Task: estimate the OFR2 result for Ti3SiC (space group Pm-3m).
Answer: unit cell volume (Z = 1) 69.04 Å³

Q: What does GGA-PBEsol give for Sm2O2S (space group P-3m1)?
A: The volume of the conventional unit cell (Z = 1) is 84.59 Å³ and the volume per atom is 16.92 Å³.

Q: What does HSE06 give for RbGaSi7P2 (space group P2_1/m)?
A: The unit cell volume (Z = 2) is 475.0 Å³ and the volume per atom is 21.59 Å³.

Task: estimate the r²SCAN result for GaAlN2 (space group R-3m).
Answer: cell volume (hexagonal axes) 105.9 Å³ and number of formula units Z 3

Task: estimate the HSE12s result for Y2GeSi2 (space group Immm).
Answer: unit-cell volume (Z = 2) 205.9 Å³ and volume per atom 20.59 Å³

Q: What does rev-vdW-DF2 give for Ti2HfS4Se2 (space group Cm)?
A: The conventional cell volume (18 atoms) is 375.0 Å³.

Q: What does GFN1-xTB (tight binding) give for Ga4PN3 (space group P-43m)?
A: The volume of the conventional unit cell is 121.8 Å³ and the number of atoms in the cell is 8.

Task: estimate the PET-MAD-S 1.6 (machine-learned potential) result for elpasolite Cs2NaYF6 (space group Fm-3m).
Answer: cell volume V 733.9 Å³, number of formula units Z 4 and volume per atom 18.35 Å³

Task: estimate the r²SCAN result for PNO (space group Cc).
Answer: unit cell volume (12 atoms) 150.1 Å³

Q: What does r²SCAN give for TiTaMo4 (space group Cmmm)?
A: The unit-cell volume is 192.7 Å³ and the number of atoms in the cell is 12.

Task: estimate the PBE+D3 result for AuZn (space group R-3m).
Answer: cell volume V (hexagonal axes) 95.23 Å³ and number of formula units Z 3

Task: estimate the r²SCAN result for Ni5Zn7 (space group Pmmm).
Answer: unit-cell volume 142.9 Å³, number of formula units Z 1 and volume per atom 11.91 Å³

Task: estimate the PET-OMAD-S (machine-learned potential) result for ZrSi (space group Cmmm).
Answer: cell volume V 69.80 Å³ and number of formula units Z 2

Q: What does optB88-vdW give for PbSnSSe (space group Pmm2)?
A: The conventional cell volume is 114.4 Å³ and the number of atoms in the cell is 4.

Q: What does GGA-PBE give for W3Ge2Si4 (space group Cm)?
A: The unit cell volume (18 atoms) is 256.4 Å³ and the volume per atom is 14.25 Å³.

Q: What does rSCAN give for Ga2AlPAs2 (space group I-4m2)?
A: The volume of the conventional unit cell (12 atoms) is 265.0 Å³.